* CaTaO₂ (calcium tantalum oxide) in No. 12: OFR2 volume of the unit cell 92.63 Å³, number of atoms in the cell 8
* PdPtSb2 in P-3m1: r2SCAN cell volume V (4 atoms) 83.16 Å³
* LaF (lanthanum fluoride) in No. 131: r2SCAN conventional cell volume (4 atoms) 95.64 Å³
* K₂PbSb₂ (potassium lead antimonide) in No. 72: HSE06 cell volume V (Z = 4) 846.3 Å³, volume per atom 42.31 Å³
* TiHI in No. 194: PBEsol unit cell volume 142.7 Å³, number of formula units Z 2, volume per atom 23.78 Å³
* KBrF2 in R-3m: vdW-DF-cx cell volume V (hexagonal axes) 296.7 Å³, number of formula units Z 3, volume per atom 24.72 Å³
* fcc Ir in Fm-3m: r²SCAN+rVV10 unit cell volume 56.37 Å³, number of atoms in the cell 4, volume per atom 14.09 Å³
* HfTiO₄ (hafnium titanium oxide) in No. 113: SevenNet-l3i5 (machine-learned potential) unit cell volume 140.3 Å³, number of atoms in the cell 12
* CuPSe in No. 62: AM05 cell volume V 231.6 Å³, number of formula units Z 4
* Co3PdSi8 in Cmmm: GFN1-xTB (tight binding) volume of the conventional unit cell 345.4 Å³, number of formula units Z 2
* AuAgCd₂ intermetallic in No. 225: optB88-vdW unit-cell volume 312.5 Å³, number of formula units Z 4
* TcSb₂O₅ in No. 12: r2SCAN unit cell volume (Z = 4) 518.7 Å³, volume per atom 16.21 Å³
* Ba₃SrAu₆ intermetallic in No. 38: r2SCAN cell volume 600.6 Å³, number of formula units Z 2, volume per atom 30.03 Å³
* ZnSe (zinc selenide): PBEsol volume of the conventional unit cell 178.8 Å³, number of formula units Z 4
* α-SnS in No. 62: r2SCAN unit cell volume 204.5 Å³, number of formula units Z 4
* CdHg₂Zn₂Te₅ (cadmium mercury zinc telluride) in No. 8: LDA unit cell volume (20 atoms) 610.1 Å³
* MgGe₂SnO₅ in No. 156: r²SCAN+rVV10 volume of the conventional unit cell 133.0 Å³, number of formula units Z 1
* Nb₂PtAu intermetallic in No. 123: LDA unit cell volume 64.87 Å³, number of formula units Z 1
* Mn₂B₃ (manganese boride) in No. 63: r²SCAN+rVV10 cell volume 158.6 Å³, number of atoms in the cell 20
* Th₂ScAl₃ intermetallic in No. 194: r2SCAN volume of the conventional unit cell (Z = 2) 277.1 Å³
* rock-salt LaSe in No. 225: rev-vdW-DF2 unit cell volume 227.3 Å³, number of atoms in the cell 8, volume per atom 28.41 Å³
* wurtzite AlSb in P63mc: WC cell volume (Z = 2) 116.3 Å³
* HfZrN (hafnium zirconium nitride) in No. 31: rev-vdW-DF2 unit-cell volume (Z = 2) 94.47 Å³
* BaVRuO₆ (barium vanadium ruthenium oxide) in No. 149: HSE06 (remark: not the ground state) cell volume V (Z = 1) 128.4 Å³
* CsMgBeCl5 in P1: PET-OMat-S (machine-learned potential) cell volume 250.9 Å³, number of atoms in the cell 8
* WCo₃Si₅ (tungsten cobalt silicide) in No. 119: SCAN+rVV10 conventional cell volume 233.4 Å³, number of atoms in the cell 18, volume per atom 12.96 Å³
* La₂O₆S in No. 15: r²SCAN+rVV10 volume of the conventional unit cell (Z = 4) 489.2 Å³
* CaSb4Te7 in P-3m1: optB86b-vdW unit cell volume 391.9 Å³, number of formula units Z 1
* Ba₂CoO₄ (barium cobalt oxide) in No. 14: r²SCAN+U volume of the unit cell (28 atoms) 475.2 Å³
* Zr5Ga4 in P63/mcm: r2SCAN cell volume (18 atoms) 350.1 Å³
* Au₄Ni₄PdAgSr₂ in No. 5: MACE-MPA-0 (machine-learned potential) cell volume (Z = 2) 451.9 Å³, volume per atom 18.83 Å³
* TiTaSi₂ (titanium tantalum silicide) in No. 25: PBE unit cell volume 61.26 Å³, number of formula units Z 1, volume per atom 15.32 Å³